HfZr2P2 (P4/mbm) / DFT (r2SCAN) / CIELAB lightness L* 73 / redness (a*) 4 / b* 0.00 / C* (CIELAB color) 4
Zr3RhGa5 (P-62m, no. 189) / DFT (r2SCAN) / CIELAB lightness L* 78 / redness (a*) -3 / b* 2 / C* (CIELAB color) 3
Mg8Ag2Au (C2/m, no. 12) / DFT (r2SCAN) / CIELAB lightness L* 92 / redness (a*) 0.00 / b* 2 / C* (CIELAB color) 2
BaPt3GaSi (Cmcm, no. 63) / DFT (r2SCAN) / CIELAB lightness L* 70 / redness (a*) 6 / b* 2 / C* (CIELAB color) 6
Hf2Rh (I4/mmm, no. 139) / DFT (r2SCAN) / CIELAB lightness L* 79 / redness (a*) -6 / b* 4 / C* (CIELAB color) 7
NiIr2 (Immm) / DFT (r2SCAN) / CIELAB lightness L* 89 / redness (a*) 0.00 / b* 2 / C* (CIELAB color) 2
Li2AgBi (F-43m, no. 216) / DFT (r2SCAN) / CIELAB lightness L* 69 / redness (a*) 3 / b* -3 / C* (CIELAB color) 4
Sr3Pd2Sn3 (Cmcm, no. 63) / DFT (r2SCAN) / CIELAB lightness L* 76 / redness (a*) -3 / b* 3 / C* (CIELAB color) 4
Nb2InC (R-3m, no. 166) / DFT (r2SCAN) / CIELAB lightness L* 75 / redness (a*) 2 / b* -3 / C* (CIELAB color) 3
PrNi2In (Pmma) / DFT (r2SCAN) / CIELAB lightness L* 79 / redness (a*) -2 / b* 0.00 / C* (CIELAB color) 2
Mg3Ir5Si2 (P4/mbm, no. 127) / DFT (r2SCAN) / CIELAB lightness L* 77 / redness (a*) 0.00 / b* 7 / C* (CIELAB color) 7
B2 ScZn / DFT (r2SCAN) / CIELAB lightness L* 75 / redness (a*) 0.00 / b* 3 / C* (CIELAB color) 3
LaRhSi2 (P21/m, no. 11) / DFT (r2SCAN) / CIELAB lightness L* 74 / redness (a*) -1 / b* 3 / C* (CIELAB color) 4
SrMg4Ge2 (P42/mnm, no. 136) / DFT (r2SCAN) / CIELAB lightness L* 81 / redness (a*) -3 / b* 0.00 / C* (CIELAB color) 3
SrMoMnP2 (I-4m2, no. 119) / DFT (r2SCAN) / CIELAB lightness L* 71 / redness (a*) 1 / b* 3 / C* (CIELAB color) 3
Sc2IrCuIn4 (Amm2) / DFT (r2SCAN) / CIELAB lightness L* 75 / redness (a*) 2 / b* 0.00 / C* (CIELAB color) 2